Simulation summary

According to r2SCAN, InMoN2 (space group #12) has a unit-cell volume of 634.6 Å³ and a number of formula units Z of 12.
According to r2SCAN, Ca2RuO5 (space group #15) has a unit-cell volume (32 atoms) of 408.3 Å³.
According to r2SCAN, titanium(III) oxyfluoride (space group #123) has a unit-cell volume of 32.07 Å³, a number of atoms in the cell of 3 and a volume per atom of 10.69 Å³.
At the vdW-DF3-opt2 level, strontium monofluoride (space group #129) shows a unit-cell volume (Z = 2) of 106.2 Å³ and a volume per atom of 26.54 Å³.
At the r2SCAN level, Zr2AgIn5 (space group #55) shows a unit-cell volume of 341.6 Å³, a number of atoms in the cell of 16 and a volume per atom of 21.35 Å³.
At the HSE06+D3 level, YMoO3 (space group #62) shows a unit-cell volume (Z = 4) of 235.6 Å³.
At the PET-OMat-S (machine-learned potential) level, LiLaVO4 (space group #129) shows a unit-cell volume of 171.3 Å³, a number of formula units Z of 2 and a volume per atom of 12.24 Å³.
According to r2SCAN+rVV10, Rb5Li6B11O22 (space group #5) has a unit-cell volume of 1068 Å³ and a number of formula units Z of 2.